Computed values

spinel MnFe2O4 (Fd-3m), start: HSE06
functional: spin-polarised G0W0@HSE06 (with PBEsol+U's spin-orbit coupling added)
band gap by G0W0 from HSE06 with spin-orbit coupling: 2.33 eV
splitting of the conduction edge between the spins by G0W0 from HSE06 with spin-orbit coupling: 2.07 eV
margin from the conduction edge up to the lowest empty d level by G0W0 from HSE06 with spin-orbit coupling: 0.00 eV